## Ta3MoNi2N (Fd-3m)
r2SCAN results
conventional cell volume (Z = 16): 1495 Å³

## wurtzite ZnS (P63mc)
PET-OMAD-S (machine-learned potential) results
conventional cell volume: 76.91 Å³
number of atoms in the cell: 4
volume per atom: 19.23 Å³

## Cu₂CrSe₄ (P4̄2m, no. 111)
r²SCAN+rVV10 results
conventional cell volume (7 atoms): 156.0 Å³
volume per atom: 22.29 Å³

## Hf2Mo2CN (Cmmm)
MACE-MPA-0 (machine-learned potential) results
conventional cell volume (Z = 2): 170.8 Å³

## Cs₂KNa₃I₆ (Cm, no. 8)
r2SCAN results
conventional cell volume (24 atoms): 1027 Å³

## ScBiS3 (R3c)
r2SCAN results
conventional cell volume (hexagonal axes, 30 atoms): 719.9 Å³

## CsCdCuSe₂ (Cmme, no. 67)
HSE06 results
conventional cell volume (Z = 4): 618.1 Å³
volume per atom: 30.90 Å³

## thorium oxyselenide (P4/nmm, no. 129)
r2SCAN results
conventional cell volume (6 atoms): 115.3 Å³
volume per atom: 19.22 Å³

## TiZr₅C₃ (R3, no. 146)
PBEsol results
conventional cell volume (hexagonal axes, 27 atoms): 439.2 Å³

## sulfur(IV) oxide (Ima2, no. 46)
r2SCAN results
conventional cell volume: 533.5 Å³
number of atoms in the cell: 24
volume per atom: 22.23 Å³

## Mn₃NbO₈ (P2, no. 3)
r²SCAN+U results
conventional cell volume: 120.6 Å³
number of atoms in the cell: 12
volume per atom: 10.05 Å³

## mercury oxide (Pm3̄m, no. 221)
optPBE-vdW results
conventional cell volume: 28.06 Å³
number of atoms in the cell: 2

## zirconium dialuminide (Fddd, no. 70)
PBEsol results
conventional cell volume: 445.4 Å³
number of formula units Z: 8

## CoCu (R3̄m, no. 166)
r2SCAN results
conventional cell volume (hexagonal axes): 67.38 Å³
number of atoms in the cell: 6

## PdSn (Pnma)
RPBE results
conventional cell volume (8 atoms): 165.5 Å³

## Li2Ca9Sn3O4 (Cmmm)
r²SCAN+rVV10 results
conventional cell volume: 747.7 Å³
number of formula units Z: 2

## MgAg2SbS4 (I-42m)
vdW-DF3-opt1 results
conventional cell volume: 385.7 Å³
number of formula units Z: 2
volume per atom: 24.10 Å³

## Ti₄Ge₃ (I4̄3d, no. 220)
r2SCAN results
conventional cell volume (Z = 4): 455.3 Å³
volume per atom: 16.26 Å³

## cadmium aluminum selenide (C2, no. 5)
PBEsol results
conventional cell volume: 354.2 Å³
number of formula units Z: 2

## Zn₂InO₄ (P2/m, no. 10)
r2SCAN results
conventional cell volume: 733.6 Å³
number of formula units Z: 8

## CaMgSn (Pnma, no. 62)
PBEsol results
conventional cell volume (12 atoms): 315.3 Å³

## Ba₃Nb₂VO₉ (P3̄m1, no. 164)
r²SCAN+U results
conventional cell volume: 204.9 Å³
number of atoms in the cell: 15

## Sc₃HfIr₄ (I4/mmm, no. 139)
r2SCAN results
conventional cell volume: 269.6 Å³
number of formula units Z: 2
volume per atom: 16.85 Å³

## AgCu₂ (I4/mmm, no. 139)
r2SCAN results
conventional cell volume: 80.78 Å³
number of formula units Z: 2